{"formula": "zincite (zinc oxide)", "case": "zinc-site potassium", "xc": "r2SCAN, against HSE06's band edges", "energy of the defect's acceptor level (E_VBM = 0) [eV]": 0.57, "ionisation energy of the defect's deepest level with respect to the closer band edge [eV]": 0.57, "defect luminescence band maximum [eV]": 1.57, "classical energy barrier to non-radiative capture at the defect [eV]": 1.59}
{"formula": "AuGe4Rb3", "sg": "No. 59", "case": "hydrogen interstitial (H_i), growth conditions giving the lowest defect formation energy", "xc": "r2SCAN with HSE06 band edges", "remark": "further charges may be stable", "E_form (E_F at midgap) [eV]": 1.33}
{"formula": "Au4Pb3(0 1 0)", "sg": "No. 63", "xc": "r²SCAN", "electron work function [eV]": 4.0}
{"formula": "Sb16Te3", "sg": "No. 166", "xc": "r2SCAN+rVV10", "DOS at the Fermi level [per eV per atom]": 0.049}
{"formula": "Ta3Nb4Co6", "sg": "R-3m", "xc": "r²SCAN", "D(E_F) with spin-orbit interaction [per eV per atom]": 0.90, "cohesive energy per atom with spin-orbit coupling (SOC) [eV atom⁻¹]": 5.94}
{"formula": "AgLaPd2", "sg": "No. 166", "xc": "r²SCAN", "DOS at the Fermi level [per eV per atom]": 0.43}
{"formula": "GeP4SiZn2", "sg": "No. 82", "xc": "HSE06 with spin–orbit coupling", "intrinsic Seebeck coefficient at 900 K [μV/K]": 145}
{"formula": "delafossite AgRhO2", "sg": "R-3m", "case": "Er on Ag's site, in the growth that favours it most", "xc": "r2SCAN with HSE06 band edges", "remark": "further charges may be stable", "E_form (E_F at midgap) [eV]": 5.15}
{"formula": "Cl8K5Mn", "sg": "No. 65", "xc": "r2SCAN+U+rVV10", "E_hull [meV atom⁻¹]": 50, "mass density [g/cm3]": 1.92}
{"formula": "Zr2Ta2SiGe", "sg": "Imma", "case": "-1% biaxial strain in the (001) plane", "xc": "OFR2", "DOS near E_F (about ±0.4 eV) [states/eV per atom]": 0.395}
{"formula": "Na6PbI8", "sg": "Fm-3m", "xc": "r2SCAN+rVV10", "11 component of the elastic stiffness tensor in Voigt notation [GPa]": 35.1, "12 component of the elastic stiffness tensor in Voigt notation [GPa]": 7.2, "44 component of the elastic stiffness tensor in Voigt notation [GPa]": 7.5}
{"formula": "Co2Ir", "sg": "No. 8", "xc": "r2SCAN with spin–orbit coupling", "MAE density [MJ/m³]": 12.8, "magnetocrystalline anisotropy energy [meV per magnetic atom]": 1.5, "μ₀H_K [T]": 23, "magnetic hardness parameter": 2.91, "upper limit of the energy product [kJ/m³]": 377, "spin-only magnetisation [T]": 1.38}
{"formula": "MgPb3S4", "sg": "R-3m", "case": "neutral Pb vacancy (site 1 of 2), 32-atom cell, from the pure elements", "xc": "PBEsol", "E_form [eV]": 2.3}
{"formula": "Fe2MnSi", "sg": "No. 123", "xc": "r²SCAN", "worst-axis resistivity scaling figure of merit ρ_0 × λ [×10⁻¹⁶ Ω m²]": 23.5, "current spin polarization [%]": -12}
{"formula": "Gd6O12Tc", "sg": "No. 148", "xc": "r²SCAN", "total magnetic moment per atom [μB per atom]": 0.1}
{"formula": "AgCuSe4", "sg": "No. 13", "xc": "r²SCAN", "computed band gap [eV]": 0.0}